Calculated properties

LiCuMn2O6 (space group Cm, #8) was studied in r²SCAN+U, where its formation energy equals -1.6 eV per atom. Within DFT (r2SCAN), BaBiO3 (space group Pm, #6) is found to have a formation energy of -2.0 eV per atom. LaRu2GeP (space group I4mm, #107) was studied in SevenNet-0 (machine-learned potential), where its formation energy equals -0.9 eV per atom. NaAg2BiO4 (space group P4/nmm, #129) was studied in DFT (r2SCAN), where its formation energy equals -0.8 eV per atom. C2H8NCl (space group P2_1/m, #11) was studied in r²SCAN+rVV10, where its formation energy equals -0.4 eV per atom. Ga6Al5 (space group C2/m, #12) was studied in DFT (r2SCAN), where its formation energy equals 0.1 eV per atom. UPd2Al3 (space group P6/mmm, #191) was studied in DFT (r2SCAN), where its formation energy equals -0.7 eV per atom. KScGeTe3 (space group P2_1/m, #11) was studied in r²SCAN+rVV10, where its formation energy equals -1.0 eV per atom. In5CP2N2 (space group C2/m, #12) was studied in PET-OMAD-S (machine-learned potential), where its formation energy equals 0.5 eV per atom. Cu5ZnPt2O8 (space group Immm, #71) was studied in r²SCANh, where its formation energy equals -0.9 eV per atom. Within revPBE+D3, rubidium-intercalated graphite (RbC8) is found to have a formation energy of 0.0 eV per atom. Experimentally, RbC8 (Fddd) has a formation enthalpy of -47.8 kJ/mol. ordered Cs0.5Rb0.5LiCdTe2 (space group C222, #21) was studied in DFT (r2SCAN), where its formation energy equals -1.1 eV per atom. Na2Al2SnO6 (space group P-31m, #162) was studied in DFT (r2SCAN), where its formation energy equals -2.5 eV per atom. Mg2ZnWN4 (space group I-42m) was studied in DFT (r2SCAN), where its formation energy equals -0.8 eV per atom. Y2RhPtGa4 (space group Amm2) was studied in DFT (r2SCAN), where its formation energy equals -0.9 eV per atom. Within DFT (r2SCAN), Ti8CoPd3 (space group P4/mmm, #123) is found to have a formation energy of -0.4 eV per atom. PVO4 (space group Cmcm, #63) was studied in DFT (r2SCAN), where its formation energy equals -2.0 eV per atom. Within DFT (r2SCAN), Rb2AgPbF6 (space group Fm-3m, #225) is found to have a formation energy of -2.4 eV per atom. TiRuIrGa (space group F-43m, #216) was studied in hybrid DFT (HSE06) (remark: doubtful: it includes the strain energy of another functional's geometry), where its formation energy equals -1.1 eV per atom. C6H8FeN4O3 (space group P-1, #2) was studied in r²SCAN+rVV10, where its formation energy equals -0.2 eV per atom. ScNi2P2 (space group Pnma) was studied in DFT (r2SCAN), where its formation energy equals -1.0 eV per atom. Within DFT (PBEsol), Nb4Al (space group Fmmm, #69) is found to have a formation energy of -0.1 eV per atom. Within r²SCAN+U, Fe2WO5 (space group Cc, #9) is found to have a formation energy of -1.8 eV per atom. Ra3PI2 (space group C2/m, #12) was studied in r²SCAN+rVV10, where its formation energy equals -1.5 eV per atom.